Simulation summary

Within r2SCAN+U+rVV10, AgI12Mn5 (space group C2/m) is found to have a nearest neighbours (Mn–I) of 2.87 Å and a nearest neighbours (Ag–I) of 2.90 Å.
Within r2SCAN+rVV10, H4Na2O6Po (space group C2/c) is found to have a nearest neighbours (O–H) of 0.99 Å, a nearest neighbours (Po–O) of 1.98 Å and a nearest neighbours (Na–O) of 2.36 Å.
Zr6O (space group Pnma) was studied in DFT-r2SCAN, where its nearest neighbours (Zr–O) equals 2.24 Å.
Within r2SCAN+rVV10, As3Cs6In (space group P21/m) is found to have a nearest neighbours (In–As) of 2.59 Å, a nearest neighbours (Cs–As) of 3.57 Å and a nearest neighbours (Cs–Cs) of 3.62 Å.
Within DFT-r2SCAN, F6Hg2OZn2 (space group Fd-3m) is found to have a nearest neighbours (Zn–F) of 2.00 Å and a nearest neighbours (Hg–O) of 2.26 Å.
Ba2O6RuSr (space group I4/m) was studied in DFT-r2SCAN, where its nearest neighbours (Ru–O) equals 1.90 Å, its nearest neighbours (Sr–O) equals 2.40 Å and its nearest neighbours (Ba–O) equals 2.77 Å.
Within DFT-r2SCAN, NPdSr (space group P42/mmc) is found to have a nearest neighbours (Pd–N) of 1.93 Å and a nearest neighbours (Sr–N) of 2.69 Å.
HfZn5Zr4 (space group P4/mmm) was studied in DFT-r2SCAN, where its nearest neighbours (Hf–Zn) equals 2.84 Å and its nearest neighbours (Zr–Zn) equals 2.87 Å.
FeSbSe (space group P21/c) was studied in DFT-r2SCAN, where its nearest neighbours (Fe–Se) equals 2.32 Å and its nearest neighbours (Fe–Sb) equals 2.56 Å.
Al5Sr2Zn12 (space group R-3m) was studied in DFT-r2SCAN, where its nearest neighbours (Al–Al) equals 2.62 Å, its nearest neighbours (Zn–Al) equals 2.62 Å, its nearest neighbours (Zn–Zn) equals 2.62 Å and its nearest neighbours (Sr–Al) equals 3.21 Å.
Within DFT-r2SCAN, SrYAu2Ge2 (space group P-3m1) is found to have a nearest neighbours (Au–Ge) of 2.53 Å, a nearest neighbours (Y–Au) of 3.16 Å and a nearest neighbours (Sr–Ge) of 3.40 Å.
CoGeIrTi (space group I-4m2) was studied in DFT-r2SCAN, where its nearest neighbours (Co–Ge) equals 2.63 Å, its nearest neighbours (Ti–Co) equals 2.63 Å and its nearest neighbours (Ti–Ir) equals 2.63 Å.
ScNi4Ga8 (space group I4/mmm) was studied in DFT-r2SCAN, where its nearest neighbours (Ni–Ga) equals 2.47 Å and its nearest neighbours (Sc–Ga) equals 2.83 Å.
Within DFT-r2SCAN, CoMn3Si4 (space group R3) is found to have a nearest neighbours (Co–Si) of 2.25 Å and a nearest neighbours (Mn–Si) of 2.32 Å.
Mg4TiIn5 (space group P4/mmm) was studied in DFT-r2SCAN, where its nearest neighbours (Ti–In) equals 3.03 Å, its nearest neighbours (In–In) equals 3.15 Å and its nearest neighbours (Mg–Mg) equals 3.15 Å.
PdPt3Rh4 (space group C2/m) was studied in DFT-r2SCAN, where its nearest neighbours (Rh–Pd) equals 2.73 Å and its nearest neighbours (Rh–Pt) equals 2.73 Å.